Laboratory data

- AgI (iodargyrite, zincite type, P63mc, Z = 2, 298 K, X-ray diffraction): conventional cell volume (experimental) 137.2 Å³, or 34.29 Å³ per atom